## Hg1 Mg1 Te2 (space group #160)
r²SCAN+rVV10 results
rigidity modulus: 13.0 GPa
modulus of elasticity: 35.3 GPa
Poisson's coefficient ν: 0.35
crystal density: 5.86 g/cc
B: 40.6 GPa
universal elastic anisotropy (AU): 1.1

## Br2 Nb1 S2 (space group #2), absolute temperature 600 K
r²SCAN+rVV10 results
phonon thermal conductivity in the a direction inside one 100 nm grain: 2.8 W/mK
intragrain lattice thermal conductivity along b for a grain size of 100 nm: 2.8 W/mK
lattice thermal conductivity along the c axis within a single 100 nm grain: 0.75 W/mK

## Ca1 Cl6 Pu1 Rb1 (space group #163)
r²SCAN+rVV10 shifted to the HSE06 gap results
refractive index in the long-wavelength limit: 1.59
electronic dielectric constant: 2.52
refractive index at 589 nm: 1.60
Δn(λ → ∞): 0.022
birefringence at 589 nm: 0.024
Abbe number: 55

## Br1 Cl4 Fe1 Pb1 (space group #2)
r²SCAN+U+rVV10 results
Br NQCC (absolute value): 146 MHz
highest-frequency Br NQR line: 74.8 MHz

## Cs2 Li1 O4 V1 (space group #36)
r²SCAN results
mean force-constant self-term for Cs: 38 N/m
mean force-constant self-term for Li: 77 N/m
mean force-constant self-term for V: 822 N/m
mean force-constant self-term for O: 217 N/m

## amorphous BeSiO3 on SiGe
r²SCAN with hybrid band edges results
remark: a learned potential made the glass; this method failed its lab check
conduction band offset (BeSiO3 minus SiGe): 3.663 eV
valence band offset (barrier for holes from SiGe into BeSiO3): 4.439 eV

## Ga4 Sb2 Sn1 Te1 (space group #121), electron transport
HSE06 with spin–orbit coupling results
Seebeck coefficient S at T = 600 K and doping concentration 1e+18 cm⁻³: -361 μV/K
Seebeck coefficient S at T = 600 K and doping concentration 1e+19 cm⁻³: -240 μV/K
Seebeck coefficient S at T = 600 K and doping concentration 1e+20 cm⁻³: -140 μV/K

## Se2 Te1 Zn3 (space group #9)
ensemble Monte Carlo (on r²SCAN's valleys corrected by HSE06) results
relative decrease in electron velocity between the peak-velocity field and twice that field: 34 %
peak electron drift velocity: 1.66 10⁷ cm/s
field strength at which the electron drift velocity rises to 90% of its maximum: 18 kV/cm
longitudinal electron mobility (∥ E, Monte Carlo): 1000 cm²/Vs
field strength at which the electron drift velocity vd peaks: 23 kV/cm
mean electron energy ⟨E⟩ (F = 100 kV/cm): 1.081 eV

## Al3 Ca1 La5 (space group #193)
r²SCAN results
imaginary part of the dielectric constant due to interband transitions at 3 eV: 8.4
imaginary part of the dielectric constant due to interband transitions at 5 eV: 5.8

## IrTaO4 (space group I41md), at 300 K
r²SCAN results
frequency at 50% cumulative lattice thermal conductivity: 59 cm-1
frequency at 90% cumulative lattice thermal conductivity: 184 cm-1

## BaZnO2 (barium zincate) (space group #62), (1 0 0) face, t_film = 14.9 Å
r²SCAN results
surface electron affinity (EA): 1.39 eV

## ferroelectric orthorhombic zirconia, platinum replacing zirconium
DD-RSH-CAM results
(+/2+) CTL above the VBM: 1.02 eV
(+/2+) CTL below the CBM: 5.42 eV
(0/+) CTL above the VBM: 1.81 eV
(0/+) CTL below the CBM: 4.63 eV
(−/0) CTL above the VBM: 3.31 eV
(−/0) CTL below the CBM: 3.13 eV

## rhombohedral PtCoO2(01-12)/orthorhombic AgCu2PS4(110) stack
r²SCAN+rVV10 results
remark: this method failed a lab check: work of separation
work of separation (WoS): 0.73 J/m²

## Ir1 Mn1 O4 (space group #65), temperature: 300
Boltzmann equation in r²SCAN results
mean relative phonon linewidth at room temperature (r2SCAN): 0.9 %
relative coherence contribution to the lattice thermal conductivity at room temperature (BTE, r2SCAN): 0.00 %

## Ba6 Bi1 I3 Te2 (space group #12)
r²SCAN+rVV10 results
atomic volume: 43.3 Å³/atom

## Cr1 Rh2 Te4 (space group #12), (1 1 0) face, t_film = 3.8 Å
r²SCAN results
remark: doubtful
workfunction: 4.47 eV

## Al11 Cr4 (space group #2)
r²SCAN results
maximum spin moment within an atomic sphere: 2.54 Bohr magnetons

## Al1 Ga1 P2 (space group #122)
r²SCAN results
remark: signs depend on the cell's orientation
ionic contribution to the electro-optic coefficient r41: 0.48 pm/V
ionic contribution to the electro-optic coefficient r63: 0.48 pm/V

## F4 Li1 Tl1 Zn1 (space group #11)
r²SCAN results
CBM effective mass: 0.70 m_e

## C1 Hf1 Ta2 (space group #65), uniaxial [100] strain of +2%
LDA results
N(E) within ~0.2 eV of EF: 0.526 states/eV per atom
average band velocity magnitude at EF: 4.042 10⁵ m/s

## Co1 F2 S6 (space group #2)
r²SCAN+rVV10 results
mean-field ordering temperature: 28 K
Curie–Weiss temperature: -28 K
magnon energy bandwidth: 4.9 meV
fastest spin-wave speed: 2.7 km/s

## Ag1 Ca2 Ga1 Te4 (space group #121)
HSE results
calculated direct band gap: 2.190 eV

## As3 B2 K6 P1 (space group #1)
GGA-PBEsol results
hole effective mass mh* harmonically averaged over directions: 1.018 m_e
polycrystalline shear modulus in the Voigt-Reuss-Hill approximation: 7.80 GPa
modulus of elasticity (Hill average): 20.54 GPa
Γ-point frequency of the computational cell's topmost phonon branch: 1048 cm-1
enthalpy of mixing ΔH_mix from the C2/c end members K3BP2 and K3BAs2: 0.276 meV per atom
polycrystalline Poisson's ratio ν (Hill average): 0.316

## spinel magnesium orthosilicate, aluminum replacing silicon
r²SCAN with HSE06 band edges results
remark: further charges may be stable
(−/0) CTL above the VBM: 2.00 eV
(−/0) CTL below the CBM: 4.98 eV

## Mg1 N5 Ti4 (space group #87)
r²SCAN results
formation enthalpy: -1.81 eV per atom

## mu-Ta7Fe6
r²SCAN results
density of states at the Fermi level with spin-orbit coupling: 0.75 per eV per atom
cohesive energy Ec including the spin-orbit interaction: 6.27 eV per atom

## BaAg5Se4 (space group Immm)
r²SCAN+rVV10 results
CIELAB lightness L*: 54
a* (CIELAB colour): -3
b* coordinate in CIELAB colour space: -4
CIELAB chroma C*: 5

## PdSeO3 (palladium selenite) (space group #12), holes in the valence band
r²SCAN with spin–orbit coupling results
remark: The undoped crystal's own electrons and holes change the coefficient by 10 μV/K or more up to 10¹⁸ per cm³ at 600 K and up to 10¹⁹ at 900 K, and the second set's often at heavier doping and lower temperature too. Those values, of which some even have their sign reversed, hang on the gap, and on giving electrons and holes the same relaxation time. r2SCAN usually makes a gap too narrow. HSE06 gives these bands a gap of 2.18 eV
Seebeck coefficient S at room temperature and doping concentration 1e+18 cm⁻³: 666 μV/K
Seebeck coefficient S at room temperature and doping concentration 1e+19 cm⁻³: 467 μV/K
Seebeck coefficient S at room temperature and doping concentration 1e+20 cm⁻³: 269 μV/K
Seebeck coefficient S at room temperature and doping concentration 1e+21 cm⁻³: 83 μV/K

## amorphous Si0.77La0.23O1.885
r²SCAN+rVV10 results
remark: a learned potential made the glass
Cahill minimum lattice thermal conductivity at room temperature: 0.88 W/mK
Cahill-Pohl minimum thermal conductivity at high temperature: 0.98 W/mK
P-wave velocity VP: 4.90 km/s
transverse sound velocity vt: 2.75 km/s

## As2 Bi4 S3 (space group #164)
GW (G0W0 from r²SCAN) results
calculated band gap: 0.91 eV

## Hg1 Mg1 Se1 Te3 Zn2 (space group #6)
r²SCAN results
formation enthalpy: -0.61 eV per atom

## Al1 As1 Ga3 N3 (space group #6), (001) biaxial strain, ε = +2.4%
GGA-PBEsol results
atomic volume: 13.9 Å³/atom